First-principles data

With the study of adsorption in HSE06 (starting from r2SCAN+rVV10's structures), we obtain for the cubic AlSb (110) surface an adsorption energy of CO by HSE06 of -0.53 eV.

With the study of adsorption in HSE06 (starting from r2SCAN's structures), we obtain for the 2H-GeSi (21-30) surface (slab: large) an adsorption energy of CO by HSE06 of -0.61 eV.